Calculated properties

Task: estimate the DFT-r2SCAN result for Li3Ni4IrGa2 in R-3m.
Answer: net magnetization 0.00 μB/atom

Q: What does r²SCAN+U+rVV10 give for CaMnInO4 in Imma?
A: The net magnetization is 0.00 μB/atom.

Q: What does DFT-PBE give for tetragonal Ni2Ir3Pt2Be2 in I4/mmm?
A: The net magnetization is 0.00 μB/atom.

Task: estimate the DFT-r2SCAN result for cubic ScIr2In in Fm-3m.
Answer: net magnetization 0.00 μB/atom

Task: estimate the DFT-r2SCAN result for orthorhombic NaCaAs in Pnma.
Answer: net magnetization 0.00 μB/atom

Task: estimate the DFT-PBE result for orthorhombic DyPdSn in Pnma (remark: 4f moments left out).
Answer: net magnetization 0.00 μB/atom

Q: What does r²SCAN+rVV10 give for rhombohedral SrHfZrSnO6 in R3?
A: The net magnetization is 0.00 μB/atom.

Task: estimate the r²SCAN+rVV10 result for α-PbO in P4/nmm.
Answer: net magnetization 0.00 μB/atom

Task: estimate the r²SCAN+rVV10 result for tetragonal KIr2Sb2 in I4/mmm.
Answer: net magnetization 0.00 μB/atom

Q: What does DFT-PBE give for tetragonal Mn2IrPd in P4/mmm?
A: The net magnetization is 0.00 μB/atom.

Q: What does DFT-HSE06 give for rhombohedral CsSc(CO3)2 in R-3m?
A: The net magnetization is 0.00 μB/atom.

Task: estimate the DFT-r2SCAN result for tetragonal Cu5Be2In in P4/mmm.
Answer: net magnetization 0.00 μB/atom

Task: estimate the r²SCAN+U result for monoclinic MnCrO3(OH) in P21.
Answer: net magnetization 0.00 μB/atom

Task: estimate the rev-vdW-DF2 result for CdInO2Cl in P-3m1.
Answer: net magnetization 0.00 μB/atom

Q: What does DFT-PBE give for tetragonal Re6PdAl3 in P4/mmm?
A: The net magnetization is 0.00 μB/atom.

Q: What does DFT-r2SCAN give for cubic PdHg4 in Im-3m?
A: The net magnetization is 0.00 μB/atom.

Task: estimate the r²SCAN+rVV10 result for tetragonal CsKNa2Te2 in P4mm.
Answer: net magnetization 0.00 μB/atom

Q: What does DFT-PBEsol give for orthorhombic LaAu in Cmcm?
A: The net magnetization is 0.00 μB/atom.

Q: What does DFT-PBE give for triclinic GeAs2O4F2 in P1?
A: The net magnetization is 0.00 μB/atom.

Task: estimate the DFT-r2SCAN result for orthorhombic Cs2NaLaP2 in Ibam.
Answer: net magnetization 0.00 μB/atom

Task: estimate the BEEF-vdW result for triclinic HfZrGe4 in P-1.
Answer: net magnetization 0.00 μB/atom

Q: What does r²SCAN+U give for tetragonal KMn2Cl6 in I-42m?
A: The net magnetization is 1.00 μB/atom.

Q: What does DFT-r2SCAN give for ScAlCO in R-3m?
A: The net magnetization is 0.00 μB/atom.

Task: estimate the DFT-PBE result for Li3YSc2Si3 in Amm2.
Answer: net magnetization 0.00 μB/atom